{"compound": "TiCoNi2", "space_group": "P4/mmm", "system": "+2% equibiaxial strain in (001)", "method": "PBEsol", "orbital moment of the most magnetic element [μB]": 0.030, "energy relative to the unstrained cell [meV/atom]": 8.105, "mean in-plane stress, positive in tension [GPa]": 5.668}